Calculated properties

Formula  Symmetry  System  Method  Result  measured
CaBaAs2O7  P-1, No. 2  n-type conduction  r2SCAN + SOC  Seebeck coefficient at 900 K and a carrier concentration of 1e+18 cm⁻³ -550 uV/K; Seebeck coefficient at 900 K and a carrier concentration of 1e+19 cm⁻³ -354 uV/K; Seebeck coefficient at 900 K and a carrier concentration of 1e+20 cm⁻³ -170 uV/K  -
Pt3Si in contact with Ge (100)  -  -  r²SCAN  areal energy density of the interface 0.0707 J m-2  -
CdSiAsP  I212121, No. 24  hole transport  r2SCAN + SOC  maximum S²σ/τ at room temperature for abs(S) ≥ 100 μV/K 18 ×10¹⁰ W/(m K² s)  -
cuprite Cu2O  -  temp. 300 K  r²SCAN  κph 3.8 W/m-K; monoisotopic lattice thermal conductivity 3.9 W/m-K; lattice thermal conductivity of a polycrystal with 100 nm grains 3.4 W/m-K; thermal diffusivity α (lattice only) 1.4 mm²/s; isochoric heat capacity Cv 2.67 MJ/(m³ K); heat-capacity-weighted anharmonic linewidth (% of frequency) 3.5  thermal conductivity = 5.58 W/(m K) (cuprite, 299 K)
CdZn5S4Se2  P3m1  -  GGA-PBEsol  volume per atom 21 Å3/atom  -
FeTaO4  C2/m  -  HSE  net spin moment 0.8 μB per atom  -
Ga3Au2Mg2  C2/m, No. 12  -  r²SCAN  EFG Vzz (Mg) -0.92 ×10²¹ V/m²; Mg quadrupolar asymmetry parameter ηQ 0.86; abs(CQ) for Mg 4.41 MHz; frequency of the uppermost Mg NQR line 1.19 MHz  -
Zr3MgN  Pmmm, No. 47  under uniaxial strain of -3.6% in the [100] direction  GGA-PBEsol  lowest zone-centre optic mode frequency (negative when imaginary) 121.8 cm⁻¹  -
Al2Ba3As4  Pnma, No. 62  (001) facet, top layer As, then 2 Al, from the bulk band edges  r2SCAN+rVV10  surface electron affinity χ 3.5 eV  -
YbKSiS4  P21, No. 4  temp. 600 K  r²SCAN  grain-interior phonon thermal conductivity parallel to a at 100 nm grain size 0.68 W/m-K; grain-interior phonon thermal conductivity parallel to b at 100 nm grain size 0.56 W/m-K; phonon thermal conductivity in the c direction inside one 100 nm grain 0.31 W/m-K  -
AuAgRb2Te2  P-6m2, No. 187  -  PET-MAD-S 1.6+D3(BJ) (machine-learned potential)  lowest zone-centre optic mode frequency (negative when imaginary) 36.48 cm⁻¹  -
Zn2LaLiGe2  P-3m1, No. 164  -  r²SCAN  average QTAIM charge of Li 0.87 e; average QTAIM charge of La 1.48 e; average QTAIM charge of Zn -0.02 e; average QTAIM charge of Ge -1.16 e  -
Ba2SrO3  Immm  +3% uniaxial strain along [010]  rigid-ion Morse (force field)  volume per atom 20 Å3/atom  -
Fe3Ge  Pm-3n, No. 223  -  r2SCAN + SOC  orbital contribution to the Fe magnetic moment with spins oriented along the a axis 0.058 Bohr magnetons; orbital contribution to the Ge magnetic moment with spins oriented along the a axis 0.004 Bohr magnetons  -
CuPdRh  P4/nmm, No. 129  -  r²SCAN  shortest Pd–Cu bond length 2.62 Å; shortest Rh–Cu bond length 2.62 Å  -
Sr3Pd3Zn2  Cmcm  -  r²SCAN  bare conduction-electron plasma energy Ep 3.26 eV; minimum unscreened plasma energy over polarizations 2.55 eV; lowest plasmon energy 6.80 eV; Q_LSP (−ε′/ε″) at 633 nm 0.43; solar absorptivity of the opaque material 40 %; light transmittance τv of a 10 nm layer 37 %  -
ordered Pt5In0.5Ga0.5  C2/m, No. 12  -  r²SCAN  mean separation ⟨d⟩ between indium and its 12 closest neighbors 2.805 Å; mean separation ⟨d⟩ between gallium and its 12 closest neighbors 2.776 Å  -
RbKZnSn  P21/m  +2.4% biaxial strain in the (001) plane  HSE  lowest zone-centre optic mode frequency (negative when imaginary) 40.81 cm⁻¹  -
Al6RhMg2  P-3m1, No. 164  -  r²SCAN  electronic density of states at the Fermi level N(EF) 0.32 per eV per atom  -
SnMnCuS4  Imma, No. 74  -  r²SCAN  Cu magnetic moment -0.08 Bohr magnetons; Mn magnetic moment 3.89 Bohr magnetons  -
NbMnRu2  Fm-3m  -  r²SCAN  bulk modulus B0 225 GPa  -
Pd3BaSi5  Cm, No. 8  -  r²SCAN  E_f -0.4 eV/atom  -
CuLaMg2P3  P63/mmc, No. 194  -  r²SCAN  lowest zone-centre optic mode frequency (negative when imaginary) 23.83 cm⁻¹  -
MoO2Br2  Cc, No. 9  ISPIN = 1  r2SCAN+D4  density 4.21 g cm⁻³  -